{"formula": "LiK2BP2", "sg": "Immm", "xc": "r²SCAN+rVV10", "density ρ [g/cm3]": 1.73, "energy relative to competing phases [meV atom⁻¹]": 122, "atomization energy per atom [eV per atom]": 3.28}